DFT results

When non-crystalline Si20.9Ca14.1Ti3O62 is calculated with r2SCAN+rVV10 (remark: a learned potential made the glass), the dens. is 2.76 g/cc.

When TiMo2Ge2 (P4/mbm) is calculated with r²SCAN, the mass per unit volume is 8.264 g/cc, the average nearest-neighbor distance is 2.583 Å, the lattice parameter along the a axis is 6.827 Å, the cell length c is 3.319 Å and the ⟨d⟩ from the Mo site to its 6 NNs is 2.604 Å.